Crystal & Space group & Functional & Result \\
\hline
Ca₃Ni₂Si₂ & Pbcm & r2SCAN meta-GGA & energy above hull 15 meV/atom; cohesive energy 4.09 eV/atom; states at Fermi level 0.36 per eV per atom; unenhanced Sommerfeld coefficient 5.95 mJ/(mol K²); density 3.52 g/cm³ \\
O₆PuRb₂Y & Fm3̄m & r2SCAN meta-GGA & vibrational entropy (50 K) 21 J/(mol K); vibrational entropy (100 K) 76 J/(mol K); vibrational entropy (200 K) 180 J/(mol K); vibrational entropy (298 K) 260 J/(mol K); vibrational entropy (600 K) 419 J/(mol K); vibrational entropy (1000 K) 542 J/(mol K) \\
Eu₄Fe₃H₂₂Mg₄ & P4̄3m & r2SCAN meta-GGA & energy above hull 0.0 meV/atom; cohesive energy 2.93 eV/atom; states at Fermi level 0.08 per eV per atom; unenhanced Sommerfeld coefficient 6.3 mJ/(mol K²); density 4.79 g/cm³ \\
CoCu₂Ni & P6̄m2 & PBEsol+DMFT & electronic heat capacity coefficient γ 45.48 mJ/(mol K²) \\
CrFe5Cu2 & I4/mmm & PBEsol+DMFT & electronic heat capacity coefficient γ 97.44 mJ/(mol K²) \\
CoNiRh2 & I-4m2 & r2SCAN meta-GGA & energy above hull 39 meV/atom; cohesive energy 5.04 eV/atom; states at Fermi level 0.81 per eV per atom; unenhanced Sommerfeld coefficient 7.64 mJ/(mol K²); density 10.64 g/cm³ \\
Sb₂V & I4/mcm & PBEsol+DMFT & electronic heat capacity coefficient γ 10.821 mJ/(mol K²) \\
Ga₉ScZr₂ & P4/mmm & r2SCAN meta-GGA & energy above hull 22 meV/atom; cohesive energy 3.91 eV/atom; states at Fermi level 0.29 per eV per atom; unenhanced Sommerfeld coefficient 8.3 mJ/(mol K²); density 6.95 g/cm³ \\